First-principles data

PBEsol predicts that cristobalite-type BPO4 (+1.5% biaxial strain in the (100) plane) has a lowest optical phonon frequency at Γ (imaginary shown as negative) of 212.4 cm⁻¹, a direction-averaged lattice contribution to the thermal conductivity at room temperature of 42.78 W/(m·K), a lattice contribution to the thermal conductivity normal to the c axis at room temperature of 44.34 W/(m·K), a lattice contribution to the c-axis thermal conductivity at room temperature of 39.64 W/(m·K) and an average κL at room temperature (isotopically pure) of 42.95 W/(m·K).
vdW-DF-C09 gives GeBiSbTe4 [I-4m2] an E_f of -0.02 eV per atom.